| Crystal | Symmetry | Method | Result |
|---|---|---|---|
| Ni8Pt2Zn | C2/m | r2SCAN meta-GGA | EFG tensor eigenvalue Vzz for Zn -0.52 ×10²¹ V/m²; ηQ(Zn) 0.91; Zn quadrupolar coupling magnitude 1.53 MHz; position of the highest-frequency peak in the zinc NQR spectrum 0.412 MHz |
| La5Pt2Sb | I4/mcm | r2SCAN meta-GGA | EFG tensor eigenvalue Vzz for Sb -1.80 ×10²¹ V/m²; ηQ(Sb) 0.00; Sb quadrupolar coupling magnitude 23.6 MHz; position of the highest-frequency peak in the antimony NQR spectrum 7.09 MHz |
| PrNi2B2C | I4/mmm | r2SCAN meta-GGA | EFG tensor eigenvalue Vzz for Ni 3.35 ×10²¹ V/m²; ηQ(Ni) 0.00; Ni quadrupolar coupling magnitude 13.1 MHz; position of the highest-frequency peak in the nickel NQR spectrum 6.56 MHz; EFG tensor eigenvalue Vzz for B -1.22 ×10²¹ V/m²; ηQ(B) 0.00 |
| KTl2NbO4 | Pmn21 | r2SCAN+rVV10 | EFG tensor eigenvalue Vzz for K 3.17 ×10²¹ V/m²; ηQ(K) 0.88; K quadrupolar coupling magnitude 4.63 MHz; position of the highest-frequency peak in the potassium NQR spectrum 2.59 MHz; EFG tensor eigenvalue Vzz for Tl -17.4 ×10²¹ V/m²; ηQ(Tl) 0.52 |